ZnN2F2 in P-3m1, #164
functional: r2SCAN+rVV10
bulk modulus: 29 GPa

Al4P2AsSb in P-42m, #111
functional: GFN1-xTB (tight binding)
minimum optical phonon frequency ω_min at the Γ point (imaginary modes negative): 44.90 cm^-1

La2Rh4GaGe3 in P-4m2, #115
functional: r2SCAN
L* (CIELAB colour): 74
a* (CIELAB colour): 1
CIELAB b* (+ yellow, − blue): 1
colour coordinate C* (CIELAB): 2

MnH2C6O4S in C2/c
functional: r2SCAN + spin-orbit coupling
magnetocrystalline anisotropy K: 0.062 MJ/m³
magnetic anisotropy energy (MAE): 0.065 meV per magnetic atom

BaO3 in Aea2, #41
functional: r2SCANh
average volume per atom: 16.7 Å³/atom

Zn2SeS in P3m1, #156, superlattice, 4/4 stacking
functional: r2SCAN
average volume per atom: 21.1 Å³/atom

In2BiTe in R-3m
functional: PET-OMat-S (machine-learned potential)
average volume per atom: 31.3 Å³/atom

TiTe2 in R-3m
functional: r2SCAN+rVV10
plasma frequency: 2.66 eV
Fermi velocity vF (rms): 4.30 ×10⁵ m/s
ρ0λ product: 32.8 ×10⁻¹⁶ Ω m²
smallest principal plasma frequency: 0.82 eV
maximum plasma energy ħω_p: 3.20 eV
resistivity scaling figure of merit ρλ for the best axis: 23.1 ×10⁻¹⁶ Ω m²

NH4I in Imm2, #44, in the NH4At lattice
functional: HSE06+BSE
ground-state direct-exciton binding energy: 0.698 eV

orthorhombic Ru2Si (010) grown on fcc Cu (110), lattice match 2
functional: r2SCAN+rVV10
work of separation W_sep: 3.38 J m⁻²
shortest nearest-neighbor distance across the interface: 2.35 Å
contact potential difference (CPD): 0.386 eV

aluminum monoxycarbide in Pna21, #33
functional: r2SCAN
E(VB) − E(VB−1): 0.00 eV

IrPS in P213, #198, vacancy on the iridium sublattice
functional: r2SCAN with HSE06 band edges
remark: further charges may be stable
(+3/+2) level relative to the valence band maximum: 0.52 eV
(+3/+2) level's depth below the conduction band minimum: 2.19 eV
(+2/+1) level relative to the valence band maximum: 0.71 eV
(+2/+1) level's depth below the conduction band minimum: 2.00 eV
(+1/0) level relative to the valence band maximum: 0.89 eV
(+1/0) level's depth below the conduction band minimum: 1.82 eV

Sc2Se2Te in Immm, at 2 GPa
functional: LDA
theoretical Eg: 0.41 eV

ZrWS2Te2 in P3m1, #156, pressure: 4 GPa
functional: LDA
electronic density of states near the Fermi level (within about 0.2 eV): 0.607 states/eV per atom

In4SbAs3 in P-43m, #215, Al in dilute solid solution
functional: r2SCAN+rVV10
remark: it replaces In
solution energy at the solubility limit: 0.20 eV
solute-induced volume change: -12.4 Å³ per solute atom

Fe5Rh in P4/mmm, #123
functional: r2SCAN
plasma frequency: 5.50 eV
Fermi velocity vF (rms): 5.54 ×10⁵ m/s
ρ0λ product: 11.2 ×10⁻¹⁶ Ω m²
smallest principal plasma frequency: 5.33 eV
maximum plasma energy ħω_p: 5.58 eV
resistivity scaling figure of merit ρλ for the best axis: 10.2 ×10⁻¹⁶ Ω m²